Computed values

monoclinic In6Al2Pd2Ce [#12] by DFT (PBEsol) -> volume of the unit cell 466.2 Å³, number of atoms in the cell 22, volume per atom 21.19 Å³
monoclinic RuIr [#12] by TM -> unit cell volume (8 atoms) 110.4 Å³, volume per atom 13.80 Å³
rhombohedral Al2ZnAgSc4 [#166] by r2SCAN meta-GGA -> unit-cell volume (hexagonal axes, 24 atoms) 467.0 Å³
rhombohedral CuCo4Ti3 [#166] by r2SCAN meta-GGA -> unit cell volume (hexagonal axes, Z = 3) 300.0 Å³
rhombohedral NiMo3Ta2 [#166] by HSE06 hybrid DFT -> cell volume (hexagonal axes) 281.9 Å³, number of formula units Z 3, volume per atom 15.66 Å³
LaPdBi [F-43m] by LAK -> unit cell volume 355.2 Å³, number of atoms in the cell 12
Sn2Te3 [R-3m] by rev-vdW-DF2 -> cell volume (hexagonal axes) 475.1 Å³, number of atoms in the cell 15
monoclinic LiSr2BeB3O8 [#14] by r2SCAN meta-GGA -> unit cell volume 687.0 Å³, number of atoms in the cell 60
Ti2WAl9 [P4/mmm] by PET-OMat-S (machine-learned potential) -> volume of the conventional unit cell 187.7 Å³, number of formula units Z 1, volume per atom 15.64 Å³
rhombohedral AlGaNSb [#160] by DFT (PBE) -> cell volume V (hexagonal axes, 12 atoms) 237.8 Å³, volume per atom 19.82 Å³
orthorhombic titanium(IV) selenide [#60] by r2SCAN meta-GGA -> cell volume V 265.3 Å³, number of atoms in the cell 12
tetragonal Bi3O2S3 [#139] by r²SCAN+rVV10 -> volume of the unit cell (Z = 4) 657.3 Å³